Computed values

## scandium arsenide Sc<sub>2</sub>As (P-62m)
r2SCAN results
ρλ along the worst axis: 71.5 ×10⁻¹⁶ Ω m²
spin polarization of the current: 78 %

## Rh-Pt-Al compound RhPtAl (Pnma)
r2SCAN results
ρλ along the worst axis: 23.3 ×10⁻¹⁶ Ω m²
spin polarization of the current: 22 %

## HfZr2NiPd3As4 (Pm)
r2SCAN results
ρλ along the worst axis: 234 ×10⁻¹⁶ Ω m²

## Ca-Mg-Ga compound CaMgGa<sub>3</sub> (Cmcm)
r2SCAN results
ρλ along the worst axis: 40.1 ×10⁻¹⁶ Ω m²

## Cu-Ag compound Cu<sub>3</sub>Ag (C2/m)
r2SCAN results
ρλ along the worst axis: 8.59 ×10⁻¹⁶ Ω m²

## Ba-Mg-Pt-Ag compound BaMgPtAg (R3m)
r2SCAN results
ρλ along the worst axis: 37.2 ×10⁻¹⁶ Ω m²

## U-Pt-Al compound UPtAl (P-62m)
r2SCAN results
ρλ along the worst axis: 58.5 ×10⁻¹⁶ Ω m²

## silver palladium oxide AgPdO<sub>2</sub> (Pmmm)
r2SCAN results
ρλ along the worst axis: 52.0 ×10⁻¹⁶ Ω m²

## Mg2Ni (I4/mmm)
r2SCAN results
ρλ along the worst axis: 12.6 ×10⁻¹⁶ Ω m²
spin polarization of the current: 52 %

## Sr-Pd-In compound Sr<sub>2</sub>Pd<sub>3</sub>In (R-3m)
r2SCAN results
ρλ along the worst axis: 20.9 ×10⁻¹⁶ Ω m²

## yttrium rhodium iridium boride YRhIrB<sub>2</sub> (I-4m2)
r2SCAN results
ρλ along the worst axis: 17.9 ×10⁻¹⁶ Ω m²

## Rh-Pt-Sn compound Rh<sub>3</sub>Pt<sub>3</sub>Sn<sub>2</sub> (Pmmm)
r2SCAN results
ρλ along the worst axis: 14.7 ×10⁻¹⁶ Ω m²

## Ag-In-Ga compound AgIn<sub>2</sub>Ga<sub>9</sub> (P4/mmm)
r2SCAN results
ρλ along the worst axis: 11.6 ×10⁻¹⁶ Ω m²

## Ca-Pd-Ag compound Ca<sub>6</sub>PdAg<sub>3</sub> (P2<sub>1</sub>/m)
r2SCAN results
ρλ along the worst axis: 30.8 ×10⁻¹⁶ Ω m²

## lanthanum rhodium gold carbide La<sub>6</sub>RhAu<sub>2</sub>C (P2<sub>1</sub>/c)
r2SCAN results
ρλ along the worst axis: 33.7 ×10⁻¹⁶ Ω m²

## Cu4AuZn (P21/m)
r2SCAN results
ρλ along the worst axis: 10.7 ×10⁻¹⁶ Ω m²

## SrCa2Cu9 (R-3m)
r2SCAN results
ρλ along the worst axis: 17.6 ×10⁻¹⁶ Ω m²

## strontium zinc nitride Sr<sub>6</sub>ZnN (C2/m)
r²SCAN+rVV10 results
ρλ along the worst axis: 56.2 ×10⁻¹⁶ Ω m²
spin polarization of the current: 0.0 %

## palladium platinum boride Pd<sub>3</sub>PtB (Imma)
r2SCAN results
ρλ along the worst axis: 14.5 ×10⁻¹⁶ Ω m²

## Ca-Ni-In compound CaNiIn<sub>6</sub> (P4/mmm)
r2SCAN results
ρλ along the worst axis: 19.0 ×10⁻¹⁶ Ω m²

## Mg-Fe-Al compound MgFe<sub>3</sub>Al<sub>9</sub> (C2/m)
r2SCAN results
ρλ along the worst axis: 24.0 ×10⁻¹⁶ Ω m²
spin polarization of the current: 53 %

## SrCu2ZnGa (Imm2)
r2SCAN results
ρλ along the worst axis: 22.9 ×10⁻¹⁶ Ω m²

## niobium oxide NbO<sub>2</sub> (C2)
r2SCAN results
ρλ along the worst axis: 396 ×10⁻¹⁶ Ω m²

## Ti-Zn-Ga compound Ti<sub>3</sub>Zn<sub>2</sub>Ga<sub>2</sub> (Cmmm)
r2SCAN results
ρλ along the worst axis: 36.4 ×10⁻¹⁶ Ω m²

## tantalum antimonide Ta<sub>3</sub>Sb (P4/mmm)
r2SCAN results
ρλ along the worst axis: 15.5 ×10⁻¹⁶ Ω m²

## Y-Ni-Cu compound Y<sub>3</sub>Ni<sub>8</sub>Cu (R3m)
r2SCAN results
ρλ along the worst axis: 20.2 ×10⁻¹⁶ Ω m²
spin polarization of the current: -9 %

## La-Ni-In compound La<sub>2</sub>Ni<sub>2</sub>In (P4/mbm)
r2SCAN results
ρλ along the worst axis: 17.9 ×10⁻¹⁶ Ω m²

## MgNb2Ru3 (P4/mmm)
r2SCAN results
ρλ along the worst axis: 50.9 ×10⁻¹⁶ Ω m²

## Pd-Au-Ga compound Pd<sub>5</sub>Au<sub>2</sub>Ga (I4/mmm)
r2SCAN results
ρλ along the worst axis: 23.6 ×10⁻¹⁶ Ω m²
spin polarization of the current: 5 %

## calcium iron oxide CaFeO<sub>3</sub> (Imma)
r²SCAN+U results
ρλ along the worst axis: 39.2 ×10⁻¹⁶ Ω m²
spin polarization of the current: 100 %

## Mg2RhAg (P4/mmm)
r2SCAN results
ρλ along the worst axis: 14.8 ×10⁻¹⁶ Ω m²

## MoCrP2 (P63/mmc)
r2SCAN results
ρλ along the worst axis: 45.6 ×10⁻¹⁶ Ω m²